First-principles data

rigid-ion Morse (force field) run on Al2 Ca1 O6 Ti1 [R-3, No. 148] finished: cell volume V (hexagonal axes, 30 atoms) = 346.9 Å³
PBEsol run on Al2B3P5 [Imm2] finished: unit cell volume (Z = 2) = 292.4 Å³
HSE06 run on Ca1 F6 Ge1 [R-3, No. 148] finished: conventional cell volume (hexagonal axes, 24 atoms) = 389.0 Å³, volume per atom = 16.21 Å³
r2SCAN run on ordered CdTe0.75S0.25 [I-42m, No. 121] finished: unit cell volume = 520.2 Å³, number of atoms in the cell = 16
AM05 run on B2 cesium bromide finished: conventional cell volume (Z = 1) = 80.02 Å³, volume per atom = 40.01 Å³
PBEsol run on Ga5 Ir4 P1 [Pna21, No. 33] finished: unit cell volume = 600.0 Å³, number of formula units Z = 4
r2SCAN run on Na6 O1 S2 [P-3m1, No. 164] finished: unit cell volume (Z = 1) = 165.0 Å³
r2SCAN run on K1 P1 Zn1 [P63/mmc, No. 194] finished: unit cell volume = 145.0 Å³, number of formula units Z = 2, volume per atom = 24.16 Å³